Simulation summary

r2SCAN run on monoclinic Ag₂ZnSnS₃Te in Cm, #8 finished: volume of the conventional unit cell = 397.1 Å³, number of formula units Z = 2
r2SCAN run on orthorhombic NbVW₂ in Immm, #71 finished: volume of the conventional unit cell = 125.4 Å³, number of atoms in the cell = 8
MACE-MPA-0 (machine-learned potential) run on tetragonal Zr₂PtZn in P4mm, #99 finished: volume of the conventional unit cell (Z = 1) = 74.94 Å³
r2SCAN+rVV10 run on tetragonal Zr₂Ir in I4/mcm, #140 finished: volume of the conventional unit cell = 241.8 Å³, number of atoms in the cell = 12
PBEsol run on orthorhombic Ba₂ScBiTi₂O₉ in Cmmm, #65 finished: volume of the conventional unit cell (30 atoms) = 381.1 Å³, volume per atom = 12.70 Å³
PBEsol run on orthorhombic Hf₃NbC₄ in Cmmm, #65 finished: volume of the conventional unit cell = 190.1 Å³, number of formula units Z = 2
PBEsol run on monoclinic Sn₅Ge₄C₃ in Cm, #8 finished: volume of the conventional unit cell (24 atoms) = 485.6 Å³
PBE+D3(BJ) run on monoclinic W₃ReS₆Se₂ in Cm, #8 finished: volume of the conventional unit cell = 426.7 Å³, number of formula units Z = 2, volume per atom = 17.78 Å³
HSE06 run on monoclinic Hf₂NiSi₂ in C2/m, #12 finished: volume of the conventional unit cell (20 atoms) = 310.4 Å³
r2SCAN run on orthorhombic Ru₂CuSn in Ama2, #40 finished: volume of the conventional unit cell (Z = 20) = 1236 Å³, volume per atom = 15.45 Å³
EAM (force field) run on Co5AgCu2 in Pm finished: volume of the conventional unit cell = 97.37 Å³, number of formula units Z = 1
PET-OMAD-S (machine-learned potential) run on cubic Ti₃InN₄ in Pm3̄m, #221 finished: volume of the conventional unit cell (Z = 1) = 81.57 Å³, volume per atom = 10.20 Å³